[r2SCAN+rVV10] LiRhGe4 (I4/mcm), (110) slab: surface formation energy = 0.98 J m-2
[r²SCAN] Zr2CSb (P63/mmc), (10-12) slab: surface formation energy = 1.49 J m-2
[r²SCAN] Na2BaMo2O8 (C2/c), (30-1) surface (remark: perhaps lowered by a distortion): surface formation energy = 0.33 J m-2
[r²SCAN] ZnSeO3 (Pbca), (100) slab, terminated by O over Se: surface formation energy = 0.34 J m-2
[r²SCAN] SrLaNi8B2 (P6/mmm), (10-12) surface, no spin: surface formation energy = 1.74 J m-2
[r²SCAN] YGe2 (Cmmm), (170) slab: surface formation energy = 0.71 J m-2
[r²SCAN] Ta2Ge (I4/mcm), (112) slab, terminated by Ta over Ta2Ge2: surface formation energy = 1.99 J m-2
[r²SCAN] Au2CuSn3 (P6322), (11-20) surface, 7.4 Å film: surface formation energy = 0.71 J m-2
[r²SCAN] Ta3Ni2Si (Fd-3m), (111) slab, nonmagnetic calculation: surface formation energy = 2.83 J m-2
[SevenNet-l3i5+D3(BJ) (machine-learned potential)] TaAsO5 (P4/n), (100) surface, 16.6 Å film: surface formation energy = 1.26 J m-2
[r2SCAN+rVV10] Hg8Zn3CoTe12 (P1), (11-1) slab (remark: may be polar): surface formation energy = 0.40 J m-2
[DFT-LDA] Sc2SbTe (P63/mmc), (11-20) slab, film thickness 10.2 Å (remark: doubtful: it includes the strain energy of another functional's geometry): surface formation energy = 1.06 J m-2
[GGA-PBEsol] DyPt2In (P63/mmc), (10-11) slab: surface formation energy = 1.43 J m-2
[r2SCAN+rVV10] Al2(SO4)(OH)3Cl·6H2O (C2/c), (010) slab, terminated by 2 H over 2 O: surface formation energy = 0.30 J m-2
[r²SCAN] YNi3Si2 (C2/m), (001) slab: surface formation energy = 1.97 J m-2
[r²SCAN] Fe3Co (P4/mmm), (110) slab, terminated by a half-occupied layer of FeCo over 2 Fe: surface formation energy = 2.83 J m-2